Simulation summary

r²SCAN predicts that Co2SbTe3 (Pm, no. 6) has a plasma energy of 2.83 eV, an rms Fermi velocity ⟨v_F²⟩^(1/2) of 4.60 ×10⁵ m/s, a ρ_0λ product of 30.4 ×10⁻¹⁶ Ω m², a lowest free-carrier plasma energy of 2.60 eV, a ħω_p (max) of 3.05 eV and a product of resistivity and electron mean free path along the most favourable axis of 26.4 ×10⁻¹⁶ Ω m². r²SCAN predicts that In2MgSr2 (C2/m, no. 12) has a plasma energy of 3.02 eV, an rms Fermi velocity ⟨v_F²⟩^(1/2) of 3.70 ×10⁵ m/s, a ρ_0λ product of 22.1 ×10⁻¹⁶ Ω m², a lowest free-carrier plasma energy of 2.64 eV, a ħω_p (max) of 3.52 eV and a product of resistivity and electron mean free path along the most favourable axis of 16.5 ×10⁻¹⁶ Ω m². r²SCAN predicts that MnMoTa4 (P4/mmm, no. 123) has a plasma energy of 5.82 eV, an rms Fermi velocity ⟨v_F²⟩^(1/2) of 6.22 ×10⁵ m/s, a ρ_0λ product of 9.44 ×10⁻¹⁶ Ω m², a lowest free-carrier plasma energy of 4.07 eV, a ħω_p (max) of 6.52 eV and a product of resistivity and electron mean free path along the most favourable axis of 7.56 ×10⁻¹⁶ Ω m². r²SCAN predicts that Ca8CuIr2 (Cm, no. 8) has a plasma energy of 2.03 eV, an rms Fermi velocity ⟨v_F²⟩^(1/2) of 3.18 ×10⁵ m/s, a ρ_0λ product of 40.4 ×10⁻¹⁶ Ω m², a lowest free-carrier plasma energy of 1.79 eV, a ħω_p (max) of 2.34 eV and a product of resistivity and electron mean free path along the most favourable axis of 30.4 ×10⁻¹⁶ Ω m². r²SCAN gives ordered In0.5Ga0.5Sn2 (Immm, no. 71) a plasma energy of 8.50 eV, an rms Fermi velocity ⟨v_F²⟩^(1/2) of 13.1 ×10⁵ m/s, a ρ_0λ product of 9.26 ×10⁻¹⁶ Ω m², a lowest free-carrier plasma energy of 8.17 eV, a ħω_p (max) of 8.80 eV and a product of resistivity and electron mean free path along the most favourable axis of 8.95 ×10⁻¹⁶ Ω m². r²SCAN gives NbNi2Sb (P63/mmc, no. 194) a plasma energy of 1.84 eV, an rms Fermi velocity ⟨v_F²⟩^(1/2) of 2.85 ×10⁵ m/s, a ρ_0λ product of 44.2 ×10⁻¹⁶ Ω m², a lowest free-carrier plasma energy of 1.56 eV, a ħω_p (max) of 1.96 eV and a product of resistivity and electron mean free path along the most favourable axis of 39.6 ×10⁻¹⁶ Ω m². r²SCAN gives Cu2GePSr (I4mm, no. 107) a plasma energy of 4.52 eV, an rms Fermi velocity ⟨v_F²⟩^(1/2) of 7.66 ×10⁵ m/s, a ρ_0λ product of 18.8 ×10⁻¹⁶ Ω m², a lowest free-carrier plasma energy of 3.91 eV, a ħω_p (max) of 4.80 eV and a product of resistivity and electron mean free path along the most favourable axis of 17.3 ×10⁻¹⁶ Ω m². r²SCAN gives AgLaNiP2 (P4/nmm, no. 129) a plasma energy of 2.91 eV, an rms Fermi velocity ⟨v_F²⟩^(1/2) of 4.66 ×10⁵ m/s, a ρ_0λ product of 30.0 ×10⁻¹⁶ Ω m², a lowest free-carrier plasma energy of 2.79 eV, a ħω_p (max) of 2.97 eV and a product of resistivity and electron mean free path along the most favourable axis of 29.3 ×10⁻¹⁶ Ω m². r²SCAN gives Y2MgZn3Ga4 (P-4m2) a plasma energy of 4.33 eV, an rms Fermi velocity ⟨v_F²⟩^(1/2) of 7.62 ×10⁵ m/s, a ρ_0λ product of 21.7 ×10⁻¹⁶ Ω m², a lowest free-carrier plasma energy of 3.09 eV, a ħω_p (max) of 4.84 eV and a product of resistivity and electron mean free path along the most favourable axis of 18.5 ×10⁻¹⁶ Ω m². r²SCAN gives AlMg2Si2 (P-1, no. 2) a plasma energy of 4.81 eV, an rms Fermi velocity ⟨v_F²⟩^(1/2) of 7.76 ×10⁵ m/s, a ρ_0λ product of 17.9 ×10⁻¹⁶ Ω m², a lowest free-carrier plasma energy of 3.71 eV, a ħω_p (max) of 5.97 eV and a product of resistivity and electron mean free path along the most favourable axis of 13.5 ×10⁻¹⁶ Ω m². r²SCAN predicts that DyGaMn (P-62m, no. 189) has a plasma energy of 1.59 eV, an rms Fermi velocity ⟨v_F²⟩^(1/2) of 2.22 ×10⁵ m/s, a ρ_0λ product of 47.5 ×10⁻¹⁶ Ω m², a lowest free-carrier plasma energy of 0.77 eV, a ħω_p (max) of 2.52 eV and a product of resistivity and electron mean free path along the most favourable axis of 19.4 ×10⁻¹⁶ Ω m². r²SCAN predicts that Ru2SnZn (Fm-3m, no. 225) has a plasma energy of 6.57 eV, an rms Fermi velocity ⟨v_F²⟩^(1/2) of 5.43 ×10⁵ m/s, a ρ_0λ product of 7.02 ×10⁻¹⁶ Ω m² and a transport spin polarization P_t of -3 %. r²SCAN predicts that Al3Fe8Hf (P3m1, no. 156) has a plasma energy of 1.82 eV, an rms Fermi velocity ⟨v_F²⟩^(1/2) of 1.87 ×10⁵ m/s, a ρ_0λ product of 30.9 ×10⁻¹⁶ Ω m², a lowest free-carrier plasma energy of 1.24 eV, a ħω_p (max) of 2.05 eV and a product of resistivity and electron mean free path along the most favourable axis of 25.1 ×10⁻¹⁶ Ω m². r²SCAN predicts that Ca3HfRh4 (P4/mmm, no. 123) has a plasma energy of 4.95 eV, an rms Fermi velocity ⟨v_F²⟩^(1/2) of 6.57 ×10⁵ m/s, a ρ_0λ product of 15.0 ×10⁻¹⁶ Ω m², a lowest free-carrier plasma energy of 4.81 eV, a ħω_p (max) of 5.22 eV and a product of resistivity and electron mean free path along the most favourable axis of 14.7 ×10⁻¹⁶ Ω m². r²SCAN predicts that Au2GaAl (P21/c) has a plasma energy of 5.03 eV, an rms Fermi velocity ⟨v_F²⟩^(1/2) of 7.68 ×10⁵ m/s, a ρ_0λ product of 15.9 ×10⁻¹⁶ Ω m², a lowest free-carrier plasma energy of 4.48 eV, a ħω_p (max) of 5.77 eV and a product of resistivity and electron mean free path along the most favourable axis of 12.8 ×10⁻¹⁶ Ω m². r²SCAN predicts that AlFeV6 (Pm-3, no. 200) has a plasma energy of 2.87 eV, an rms Fermi velocity ⟨v_F²⟩^(1/2) of 2.63 ×10⁵ m/s, a ρ_0λ product of 16.9 ×10⁻¹⁶ Ω m² and a transport spin polarization P_t of -26 %.